| compound | symmetry | system | method | remark | theoretical energy band gap [eV] | observed |
|---|---|---|---|---|---|---|
| Cs2SnTe3 | Cmce | - | HSE06 | - | 1.69 | - |
| LaZn5Ga2 | Immm | (100) surface, 10.1 Å film | HSE12s | - | 0.00 | - |
| ordered In0.5Al0.5BN2 | I-42m | - | DD-r²SCANH | - | 4.61 | - |
| HfIrRuY | I4/mmm | - | WC | - | 0.00 | - |
| Ba8MoO32Sr7 | P1 | - | HSE06 | - | 1.91 | - |
| Ta4TeSe7 | P3m1 | - | HSEsol | - | 0.00 | - |
| RbS3 | P-1 | - | HSE06 | - | 1.48 | - |
| KHfON | Pca21 | - | HSE06 | - | 4.30 | - |
| Pt4Ru | R-3m | - | r²SCAN | - | 0.00 | - |
| AgLa2Mg4Pt | Amm2 | - | HSEsol | - | 0.00 | - |
| BiCr2GdO8 | Imm2 | - | r²SCAN+U | - | 0.31 | - |
| FeOSe2Y | C2/m | - | HSE06 | doubtful: the cell isn't fully relaxed | 0.00 | - |
| CaGa2P2 | P63/mmc | - | r²SCAN+rVV10 | - | 0.41 | - |
| H2SSr2 | P-3m1 | [1-100], [0001] shear strain component = +4.5% | TPSS | - | 2.20 | - |
| F3InLi | - | (001) film, thickness: approx. 13 Å, indexing: ordered cell, substitution: Al for outermost In | PBEsol | - | 0.00 | - |
| In2GaAs3 | C2/m | -2% biaxial strain in the (001) plane | TASK | - | 0.00 | - |
| Ce2Cl3N | Ibam | - | HSE06 | - | 3.84 | - |
| PbSi2O6 | P-31m | - | PBE0 | - | 3.60 | - |
| BaInCl3 | P21/m | - | HSE06 | - | 4.05 | - |
| HgCd4S5 | R3m | - | HSE06 | - | 1.54 | - |
| Ba12FeS20Si3 | Pm | - | r²SCAN+rVV10 | - | 0.43 | - |
| Bi14O34S5 | C2 | - | r²SCAN | - | 1.52 | - |
| S11Ta2Tl4 | P-1 | - | PBE | - | 1.51 | - |
| In2Ga5N4As3 | Cm | - | HSE06 | - | 0.00 | - |
| AlHfS | P4/nmm | - | WC | - | 0.00 | - |
| La6As2P3S | C2/m | - | r²SCAN+rVV10 | - | 0.00 | - |
| demicheleite-(Cl) (bismuth thiochloride) | - | geometry from r2SCAN plus rVV10 nonlocal correlation | G₀W₀@HSE06 | - | 2.98 | band gap = 1.89 eV (SbSI type) |
| V4Mo | R-3m | - | HSE06 | - | 0.00 | - |
| C14H21NO3Si | P-1 | - | HSE06 | - | 3.31 | - |
| Br12Rb4RhSb | P4/mmm | - | HSE06 | - | 0.38 | - |
| K2LaO4Y | P2/m | [010], [001] shear strain component = +2.25% | DD-RSH-CAM | - | 6.84 | - |
| La1.25Gd0.75O3 | P-3m1 | random alloy | HSE06 | - | 5.39 | - |